Calculated properties

When Mn4AuGeN2 (space group P-6m2) is calculated with r2SCAN, the electronic density of states at the Fermi level N(EF) is 0.32 per eV per atom.